CsKH2F4 (space group I422) by PET-OMat-S+D3(BJ) (machine-learned potential) -> cell volume (16 atoms) 264.8 Å³
Zr2MoN3 (space group Cmcm) by r²SCAN -> cell volume (24 atoms) 271.7 Å³, volume per atom 11.32 Å³
NaCl-type NdN by HSE -> unit-cell volume 136.2 Å³, number of atoms in the cell 8, volume per atom 17.02 Å³
InGaS3 (space group P61, No. 169) by PET-MAD-S 1.6 (machine-learned potential) -> volume of the unit cell (Z = 6) 712.2 Å³, volume per atom 23.74 Å³
Sc4O5 (space group I4/m, No. 87) by r²SCAN -> volume of the unit cell 209.2 Å³, number of atoms in the cell 18
Ta2O5 (space group Cmmm, No. 65) by r²SCAN+D3(BJ) -> unit cell volume 192.2 Å³, number of atoms in the cell 14, volume per atom 13.73 Å³
Li4TiV3O8 (space group P-1, No. 2) by PBE+U -> conventional cell volume 151.0 Å³, number of atoms in the cell 16, volume per atom 9.440 Å³
MgCd3Se4 (space group P-43m, No. 215) by r²SCAN -> unit cell volume 225.4 Å³, number of formula units Z 1
W10Ge2C9 (space group P-6m2, No. 187) by r²SCAN -> volume of the conventional unit cell 236.7 Å³, number of formula units Z 1
Sr3Al2Hf2SiO12 (space group I41/acd, No. 142) by HSE -> cell volume V (Z = 8) 2058 Å³
PbZn3Se2Te2 (space group Cm, No. 8) by GGA-PBEsol -> volume of the unit cell 441.8 Å³, number of formula units Z 2
LaIn3 (space group Pm-3m, No. 221) by PW91 -> unit cell volume (4 atoms) 110.3 Å³